First-principles data

According to r²SCAN with spin–orbit coupling, mercurous sulfate (Hg2SO4) (P2/c) has a VB spin splitting of 0.00 meV, a valence-band spin-splitting coefficient α of 0.00 eV Å, a CB spin splitting of 0.00 meV and a k-linear conduction-band spin-splitting coefficient of 0.00 eV Å. At the r²SCAN with spin–orbit coupling level, thallium acetylacetonate (C5H7O2Tl) (Iba2) shows a VB spin splitting of 1 meV, a CB spin splitting of 8 meV and a k-linear conduction-band spin-splitting coefficient of 0.08 eV Å. At the r²SCAN with spin–orbit coupling level, K2Mg(SeO4)2·6H2O (P2_1/c) shows a VB spin splitting of 0.00 meV, a valence-band spin-splitting coefficient α of 0.00 eV Å, a CB spin splitting of 0.00 meV and a k-linear conduction-band spin-splitting coefficient of 0.00 eV Å.